DFT results

* orthorhombic SrCd3O4 [Imm2, #44], temperature: 300, mass of: Sr, mass: 40.1: Boltzmann equation in r2SCAN, with Sr's mass set to 40.1 share of κ_lat due to interband phonon tunnelling at 300 K (r2SCAN, Boltzmann equation, mass substitution on one element) 6.52 %, four-phonon contribution to the total scattering rate of heat-carrying phonons at 300 K with one element's mass modified (BTE, r2SCAN) 15.0 %, phonon MFP at 50% κ_L accumulation at 300 K from the r2SCAN BTE with the atomic mass of one element modified 36.1 nm, κ_ph,a (300 K, r2SCAN BTE, modified mass for one atomic species) 3.88 W m⁻¹ K⁻¹, b-axis lattice thermal conductivity at 300 K (BTE, r2SCAN) with the atomic mass of one element changed 7.76 W m⁻¹ K⁻¹, lattice thermal conductivity along the c axis at 300 K (BTE, r2SCAN, one element's mass modified) 3.19 W m⁻¹ K⁻¹
* rhombohedral GaAlF6 [R-3, #148], temperature: 300, grain: 20, mass of: Ga, mass: 27.0: Boltzmann equation in r2SCAN, with Ga's mass set to 27 share of κ_lat due to interband phonon tunnelling at 300 K (r2SCAN, Boltzmann equation, mass substitution on one element) 2.97 %, four-phonon contribution to the total scattering rate of heat-carrying phonons at 300 K with one element's mass modified (BTE, r2SCAN) 7.7 %, phonon MFP at 50% κ_L accumulation at 300 K from the r2SCAN BTE with the atomic mass of one element modified 16.1 nm, κ_ph,a (300 K, r2SCAN BTE, modified mass for one atomic species) 12.79 W m⁻¹ K⁻¹, b-axis lattice thermal conductivity at 300 K (BTE, r2SCAN) with the atomic mass of one element changed 12.79 W m⁻¹ K⁻¹, lattice thermal conductivity along the c axis at 300 K (BTE, r2SCAN, one element's mass modified) 18.64 W m⁻¹ K⁻¹